{"formula": "Sc2AuZn3", "sg": "Fmmm", "xc": "r2SCAN", "hull distance [meV/atom]": 1, "cohesive energy [eV atom⁻¹]": 3.19, "Fermi-level density of states [per eV per atom]": 0.46, "Sommerfeld parameter γ from the bare DOS at EF [mJ/(mol K²)]": 6.48, "ρ_calc [g/cm3]": 7.67, "DFT+SOC formation energy [eV atom⁻¹]": -0.552}
{"formula": "Ba3Sc2ZrO9", "sg": "P-3m1", "xc": "r2SCAN", "hull distance [meV/atom]": 67, "cohesive energy [eV atom⁻¹]": 6.26, "Fermi-level density of states [per eV per atom]": 0.48, "Sommerfeld parameter γ from the bare DOS at EF [mJ/(mol K²)]": 16.8, "ρ_calc [g/cm3]": 5.54}
{"formula": "VMn6Al5", "sg": "Immm", "xc": "r2SCAN", "hull distance [meV/atom]": 42, "cohesive energy [eV atom⁻¹]": 3.79, "Fermi-level density of states [per eV per atom]": 0.55, "Sommerfeld parameter γ from the bare DOS at EF [mJ/(mol K²)]": 15.6, "ρ_calc [g/cm3]": 5.11}
{"formula": "Zr4GaSnN2", "sg": "P-6m2", "xc": "r2SCAN", "hull distance [meV/atom]": 90, "cohesive energy [eV atom⁻¹]": 6.04, "Fermi-level density of states [per eV per atom]": 0.41, "Sommerfeld parameter γ from the bare DOS at EF [mJ/(mol K²)]": 7.84, "ρ_calc [g/cm3]": 7.23, "DFT+SOC formation energy [eV atom⁻¹]": -1.239}
{"formula": "TaBTe", "sg": "R-3m", "xc": "r²SCAN+rVV10", "hull distance [meV/atom]": 70, "cohesive energy [eV atom⁻¹]": 6.26, "Fermi-level density of states [per eV per atom]": 0.15, "Sommerfeld parameter γ from the bare DOS at EF [mJ/(mol K²)]": 1.08, "ρ_calc [g/cm3]": 10.47, "DFT+SOC formation energy [eV atom⁻¹]": -0.541}
{"formula": "PdSe2", "sg": "C2/m", "xc": "r2SCAN", "hull distance [meV/atom]": 44, "cohesive energy [eV atom⁻¹]": 3.33, "Fermi-level density of states [per eV per atom]": 0.47, "Sommerfeld parameter γ from the bare DOS at EF [mJ/(mol K²)]": 3.33, "ρ_calc [g/cm3]": 7.10, "measured": "PdSe2 (distorted pyrite-type orthorhombic, Pbca): density = 6.77 g/cm³"}
{"formula": "Ni2Pd8Zn", "sg": "C2/m", "xc": "r2SCAN", "hull distance [meV/atom]": 26, "cohesive energy [eV atom⁻¹]": 4.08, "Fermi-level density of states [per eV per atom]": 0.77, "Sommerfeld parameter γ from the bare DOS at EF [mJ/(mol K²)]": 19.9, "ρ_calc [g/cm3]": 11.02}
{"formula": "Sc7InS5", "sg": "Cmcm", "xc": "r2SCAN", "hull distance [meV/atom]": 6, "cohesive energy [eV atom⁻¹]": 5.23, "Fermi-level density of states [per eV per atom]": 0.61, "Sommerfeld parameter γ from the bare DOS at EF [mJ/(mol K²)]": 18.7, "ρ_calc [g/cm3]": 3.93}
{"formula": "SrPa9O20", "sg": "P-1", "xc": "r2SCAN", "hull distance [meV/atom]": 0.0, "cohesive energy [eV atom⁻¹]": 7.73, "Fermi-level density of states [per eV per atom]": 0.22, "Sommerfeld parameter γ from the bare DOS at EF [mJ/(mol K²)]": 15.6, "ρ_calc [g/cm3]": 10.02, "DFT+SOC formation energy [eV atom⁻¹]": -3.875}
{"formula": "CrCoGe", "sg": "P63/mmc", "xc": "r2SCAN", "hull distance [meV/atom]": 41, "cohesive energy [eV atom⁻¹]": 4.11, "Fermi-level density of states [per eV per atom]": 0.73, "Sommerfeld parameter γ from the bare DOS at EF [mJ/(mol K²)]": 5.19, "ρ_calc [g/cm3]": 8.14}
{"formula": "Y2Zn3Al", "sg": "Imm2", "xc": "r2SCAN", "hull distance [meV/atom]": 77, "cohesive energy [eV atom⁻¹]": 3.12, "Fermi-level density of states [per eV per atom]": 0.71, "Sommerfeld parameter γ from the bare DOS at EF [mJ/(mol K²)]": 10.08, "ρ_calc [g/cm3]": 5.29}
{"formula": "Ca2Rh3Ir2B4", "sg": "Fmmm", "xc": "r2SCAN", "hull distance [meV/atom]": 52, "cohesive energy [eV atom⁻¹]": 6.09, "Fermi-level density of states [per eV per atom]": 0.36, "Sommerfeld parameter γ from the bare DOS at EF [mJ/(mol K²)]": 9.5, "ρ_calc [g/cm3]": 8.97, "DFT+SOC formation energy [eV atom⁻¹]": -0.670}
{"formula": "Ba4Nb14O23", "sg": "Cmmm", "xc": "r2SCAN", "hull distance [meV/atom]": 0.0, "cohesive energy [eV atom⁻¹]": 6.74, "Fermi-level density of states [per eV per atom]": 0.24, "Sommerfeld parameter γ from the bare DOS at EF [mJ/(mol K²)]": 23.4, "ρ_calc [g/cm3]": 6.83}
{"formula": "NbMoZn4", "sg": "F-43m", "xc": "r2SCAN", "hull distance [meV/atom]": 0.0, "cohesive energy [eV atom⁻¹]": 3.15, "Fermi-level density of states [per eV per atom]": 0.43, "Sommerfeld parameter γ from the bare DOS at EF [mJ/(mol K²)]": 6.12, "ρ_calc [g/cm3]": 8.80}
{"formula": "NpTa2N4", "sg": "Cmcm", "xc": "r2SCAN", "hull distance [meV/atom]": 0.0, "cohesive energy [eV atom⁻¹]": 7.10, "Fermi-level density of states [per eV per atom]": 0.14, "Sommerfeld parameter γ from the bare DOS at EF [mJ/(mol K²)]": 2.31, "ρ_calc [g/cm3]": 13, "DFT+SOC formation energy [eV atom⁻¹]": -1.448}
{"formula": "VCr3Mn2", "sg": "Cm", "xc": "r2SCAN", "hull distance [meV/atom]": 71, "cohesive energy [eV atom⁻¹]": 3.61, "Fermi-level density of states [per eV per atom]": 0.79, "Sommerfeld parameter γ from the bare DOS at EF [mJ/(mol K²)]": 11.10, "ρ_calc [g/cm3]": 6.51}
{"formula": "Sr2MgZn4Sn3", "sg": "P-4m2", "xc": "r2SCAN", "hull distance [meV/atom]": 42, "cohesive energy [eV atom⁻¹]": 2.50, "Fermi-level density of states [per eV per atom]": 0.29, "Sommerfeld parameter γ from the bare DOS at EF [mJ/(mol K²)]": 6.8, "ρ_calc [g/cm3]": 5.72, "DFT+SOC formation energy [eV atom⁻¹]": -0.404}
{"formula": "BaSrAg2", "sg": "Fm-3m", "xc": "r2SCAN", "hull distance [meV/atom]": 54, "cohesive energy [eV atom⁻¹]": 2.62, "Fermi-level density of states [per eV per atom]": 0.79, "Sommerfeld parameter γ from the bare DOS at EF [mJ/(mol K²)]": 7.40, "ρ_calc [g/cm3]": 5.73}
{"formula": "V2Zn", "sg": "P21/m", "xc": "r2SCAN", "hull distance [meV/atom]": 21, "cohesive energy [eV atom⁻¹]": 3.65, "Fermi-level density of states [per eV per atom]": 0.73, "Sommerfeld parameter γ from the bare DOS at EF [mJ/(mol K²)]": 5.16, "ρ_calc [g/cm3]": 6.68}
{"formula": "SrPt", "sg": "Cmcm", "xc": "r2SCAN", "hull distance [meV/atom]": 34, "cohesive energy [eV atom⁻¹]": 4.61, "Fermi-level density of states [per eV per atom]": 0.14, "Sommerfeld parameter γ from the bare DOS at EF [mJ/(mol K²)]": 0.68, "ρ_calc [g/cm3]": 8.88, "DFT+SOC formation energy [eV atom⁻¹]": -0.811}
{"formula": "Ti4InGeN2", "sg": "P-6m2", "xc": "r2SCAN", "hull distance [meV/atom]": 39, "cohesive energy [eV atom⁻¹]": 5.58, "Fermi-level density of states [per eV per atom]": 0.53, "Sommerfeld parameter γ from the bare DOS at EF [mJ/(mol K²)]": 10.08, "ρ_calc [g/cm3]": 6.24}
{"formula": "Rb2CeSnTe4", "sg": "P2/m", "xc": "r²SCAN+rVV10", "hull distance [meV/atom]": 57, "cohesive energy [eV atom⁻¹]": 3.57, "Fermi-level density of states [per eV per atom]": 1.12, "Sommerfeld parameter γ from the bare DOS at EF [mJ/(mol K²)]": 21.12, "ρ_calc [g/cm3]": 5.11, "DFT+SOC formation energy [eV atom⁻¹]": -1.121}
{"formula": "SrAu11Sn", "sg": "C2/m", "xc": "r2SCAN", "hull distance [meV/atom]": 35, "cohesive energy [eV atom⁻¹]": 3.49, "Fermi-level density of states [per eV per atom]": 0.27, "Sommerfeld parameter γ from the bare DOS at EF [mJ/(mol K²)]": 8.2, "ρ_calc [g/cm3]": 15.27, "DFT+SOC formation energy [eV atom⁻¹]": -0.205}
{"formula": "BaMgAgGe2", "sg": "I-4m2", "xc": "r2SCAN", "hull distance [meV/atom]": 0.0, "cohesive energy [eV atom⁻¹]": 3.35, "Fermi-level density of states [per eV per atom]": 0.26, "Sommerfeld parameter γ from the bare DOS at EF [mJ/(mol K²)]": 3.05, "ρ_calc [g/cm3]": 5.83}